compound	symmetry	method	remark	result
Y<sub>2</sub>(CO<sub>3</sub>)<sub>3</sub> (yttrium(III) carbonate)	I2<sub>1</sub>3, no. 199	r2SCAN	signs depend on the cell's orientation	electrons' part of the Pockels coefficient (r41) -0.44 pm/V
IrPS	P2<sub>1</sub>3, no. 198	r2SCAN	signs depend on the cell's orientation	electrons' part of the Pockels coefficient (r41) 0.04 pm/V
ZnIn<sub>2</sub>TiO<sub>6</sub>	R3, no. 146	r2SCAN	signs depend on the cell's orientation	electrons' part of the Pockels coefficient (r33) 0.57 pm/V; electrons' part of the Pockels coefficient (r13) 0.44 pm/V; electrons' part of the Pockels coefficient (r51) 0.49 pm/V; electrons' part of the Pockels coefficient (r11) -0.84 pm/V; electrons' part of the Pockels coefficient (r22) 0.34 pm/V; electrons' part of the Pockels coefficient (r41) 0.00 pm/V
Cd<sub>3</sub>BeS<sub>4</sub>	I-42m, no. 121	r2SCAN	signs depend on the cell's orientation	electrons' part of the Pockels coefficient (r41) 1.60 pm/V; electrons' part of the Pockels coefficient (r63) 1.57 pm/V
CuAlGeSe<sub>4</sub>	I-4, no. 82	r2SCAN	signs depend on the cell's orientation	electrons' part of the Pockels coefficient (r63) -2.54 pm/V; electrons' part of the Pockels coefficient (r41) -2.68 pm/V; electrons' part of the Pockels coefficient (r51) -0.14 pm/V; electrons' part of the Pockels coefficient (r13) -0.14 pm/V
Sr<sub>2</sub>MgSb<sub>2</sub>	Cmc2<sub>1</sub>, no. 36	r2SCAN and r2SCAN+rVV10	signs depend on the cell's orientation	electrons' part of the Pockels coefficient (r23) 0.74 pm/V; electrons' part of the Pockels coefficient (r42) 0.73 pm/V; electrons' part of the Pockels coefficient (r51) -0.53 pm/V; electrons' part of the Pockels coefficient (r33) 0.96 pm/V; electrons' part of the Pockels coefficient (r13) -0.51 pm/V
K<sub>2</sub>HAsO<sub>4</sub>·6H<sub>2</sub>O	Cc, no. 9	r2SCAN	signs depend on the cell's orientation	electrons' part of the Pockels coefficient (r51) 0.29 pm/V; electrons' part of the Pockels coefficient (r31) 0.31 pm/V; electrons' part of the Pockels coefficient (r33) 0.05 pm/V; electrons' part of the Pockels coefficient (r13) 0.29 pm/V; electrons' part of the Pockels coefficient (r23) 0.24 pm/V; electrons' part of the Pockels coefficient (r53) 0.31 pm/V
SrAl2O4	P21	r2SCAN	signs depend on the cell's orientation	electrons' part of the Pockels coefficient (r22) -0.01 pm/V; electrons' part of the Pockels coefficient (r32) 0.13 pm/V; electrons' part of the Pockels coefficient (r52) -0.01 pm/V; electrons' part of the Pockels coefficient (r12) -0.02 pm/V; electrons' part of the Pockels coefficient (r61) -0.02 pm/V; electrons' part of the Pockels coefficient (r43) 0.12 pm/V